SrRh₁₂B₆ (R-3m) was studied in r²SCAN, where its plasma frequency equals 3.17 eV, its rms Fermi velocity equals 2.49 ×10⁵ m/s, its resistivity times mean free path equals 13.9 ×10⁻¹⁶ Ω m², its lowest plasma frequency equals 2.99 eV, its highest plasma frequency equals 3.51 eV and its resistivity times mean free path along best axis equals 12.5 ×10⁻¹⁶ Ω m².

LaIr₂Sn₂ (P4/nmm) was studied in r²SCAN, where its bulk modulus equals 137 GPa.

BiAuO2 (C2/c) was studied in r²SCAN, where its calculated band gap equals 1.9 eV.

Within r²SCAN, VPd6Cu (P4/mmm) is found to have a nearest neighbours (Pd–Pd) of 2.71 Å, a nearest neighbours (V–Pd) of 2.71 Å and a nearest neighbours (Pd–Cu) of 2.72 Å.

ScNi₂Cu (P4/mmm) was studied in r²SCAN, where its absorption of a small sphere in water (400 to 700 nm) equals 11 μm²/μm³ and its absorption of a small sphere in water (700 to 1350 nm) equals 2.1 μm²/μm³.

Mg₂NiSn₂ (C2/m) was studied in r²SCAN, where its wavelength (dip in reflectance) equals 720 nm and its reflectance (dip in reflectance) equals 52 %.

Mg₂VO₃ (P-3m1) was studied in r²SCAN+U, where its rms displacement at 298 K (Mg, c) equals 0.064 Å, its rms displacement at 298 K (Mg, perpendicular to c) equals 0.063 Å, its rms displacement at 298 K (V, c) equals 0.053 Å, its rms displacement at 298 K (V, perpendicular to c) equals 0.058 Å, its rms displacement at 298 K (O, c) equals 0.063 Å and its rms displacement at 298 K (O, perpendicular to c) equals 0.064 Å.

Within r²SCAN+rVV10, Cs2NaEuBr6 (Fm-3m) is found to have an energy above hull of 0.0 meV/atom, a cohesive energy of 3.36 eV/atom and a density of 4.23 g/cm³.

Within r²SCAN, Ra₂CmSbO₆ (Fm-3m) is found to have a mean electron mass of 0.34 electron masses.

Within r²SCAN+U, TmNi₂SbO₆ (R3) (remark: 4f levels left out) is found to have an energy above hull of 27 meV/atom, a density of 7.38 g/cm³, a net moment without 4f moments of 0.00 μB per formula unit and a formation energy with spin-orbit coupling of -2.124 eV/atom.

TlCl₄ (C2/m) was studied in r²SCAN+rVV10, where its energy above hull equals 37 meV/atom, its cohesive energy equals 2.28 eV/atom, its density equals 3.57 g/cm³ and its formation energy with spin-orbit coupling equals -0.738 eV/atom.

Valence-band holes in vacancy-ordered double perovskite rubidium hexabromotitanate(IV) was studied in r²SCAN+SOC, where its highest power factor over relaxation time (300 K) equals 19 ×10¹⁰ W/(m K² s), its highest power factor over relaxation time (600 K) equals 42 ×10¹⁰ W/(m K² s) and its highest power factor over relaxation time (900 K) equals 54 ×10¹⁰ W/(m K² s).

Ru2VSi (Fm-3m) was studied in SCAN, where its lattice constant a equals 5.875 Å.

cubic Cu (100) on top of orthorhombic YAlO₃ (100) was studied in r²SCAN+rVV10, where its shortest distance across equals 2.03 Å and its interface dipole equals 1.00 eV.

Within r²SCAN, Pu(OH)2Br (P21/m) is found to have an energy above hull of 0.0 meV/atom, a cohesive energy of 4.52 eV/atom, a density of 7.35 g/cm³ and a formation energy with spin-orbit coupling of -2.012 eV/atom.

Within r²SCAN, Ra3In2UO9 (P-3m1) is found to have an energy of formation of -2.8 eV per atom.

Within r²SCAN, La₃In (P6₃/mmc) is found to have an electrons per atom (filled shells, In 5p) of 2.1 and a band centre from the Fermi level (filled shells, In 5p) of -1.37 eV.

Within rSCAN, hexagonal-diamond Ge (P63/mmc) (remark: doubtful: the gap is so narrow that the bands may be crossed or inverted) is found to have a calculated smallest direct gap of 0.070 eV.

Within r²SCAN with HSE06 band edges, a F-for-S substitution in InS (indium(II) sulfide) (Pnnm) (in the growth that favours it most) is found to have a formation energy with Fermi level in mid gap of 0.32 eV.

BaCuP₂ (Cmcm) was studied in r²SCAN, where its absorption of a small sphere in water (400 to 700 nm) equals 20 μm²/μm³ and its absorption of a small sphere in water (700 to 1350 nm) equals 6.4 μm²/μm³.

Within PET-OMAD-S (machine-learned potential), BaRh2Ga (R-3m) is found to have a lowest optical phonon at the zone centre (negative if imaginary) of 52.05 cm⁻¹.

Within r²SCAN, PbS₂ (lead disulfide) (Fd-3m) is found to have a lattice constant a of 10.82 Å, a density of 5.683 g/cm³, a mean distance to the nearest neighbour of 2.686 Å and a mean distance from S to its 3 nearest neighbours of 2.686 Å.

AlAu3O6 (C2/m) (-0.5% uniaxial strain along [010]) was studied in DD-r²SCANH, where its calculated band gap equals 2.4 eV.

CsAuH₄ (C2/c) was studied in r²SCAN, where its mean Bader basin volume (Cs) equals 40.1 Å³, its mean Bader basin volume (Au) equals 31.5 Å³ and its mean Bader basin volume (H) equals 11.5 Å³.